DFT results

Q: What does r2SCAN+rVV10 give for gallium tin telluride (Ga2SnTe3) [R3m, #160]?
A: The volume of the unit cell (hexagonal axes) is 585.7 Å³ and the number of formula units Z is 3.

Task: estimate the r²SCAN result for barium platinum antimonide (BaPt2Sb2) [P4/nmm, #129].
Answer: unit cell volume (10 atoms) 243.4 Å³ and volume per atom 24.34 Å³

Task: estimate the PET-OMat-S (machine-learned potential) result for CuAl7 [R-3m].
Answer: conventional cell volume (hexagonal axes, 24 atoms) 376.7 Å³

Q: What does Stillinger-Weber (force field) give for Cd2Zn4S2TeSe3 [Cm, #8]?
A: The volume of the unit cell (24 atoms) is 587.0 Å³ and the volume per atom is 24.46 Å³.

Task: estimate the r²SCAN result for ScFeRhSi2 [I-4m2].
Answer: unit cell volume 147.8 Å³ and number of atoms in the cell 10

Task: estimate the HSE06 result for Au2MoO4 [Fd-3m].
Answer: conventional cell volume (Z = 8) 849.9 Å³

Task: estimate the r²SCAN result for lanthanum silver aluminum silicide (LaAgAl2Si) [I4mm, #107].
Answer: cell volume V (Z = 2) 201.7 Å³ and volume per atom 20.17 Å³

Q: What does r²SCAN give for copper zinc silicide (Cu8Zn2Si) [C2/m, #12]?
A: The volume of the conventional unit cell is 260.7 Å³ and the number of formula units Z is 2.

Task: estimate the r2SCAN+rVV10 result for Rb2Ag2GeS4 [C2/c].
Answer: unit cell volume 924.5 Å³ and number of formula units Z 4

Task: estimate the PBE+D3(BJ) result for In2TeSe [R3m, #160].
Answer: volume of the unit cell (hexagonal axes) 385.3 Å³ and number of formula units Z 3

Task: estimate the HSE12 result for NiAs-type magnesium selenide [P6_3/mmc, #194].
Answer: cell volume 80.97 Å³ and number of formula units Z 2

Task: estimate the Stillinger-Weber (force field) result for cadmium mercury selenide (Cd3HgSe4) [P-43m, #215].
Answer: unit cell volume (8 atoms) 222.4 Å³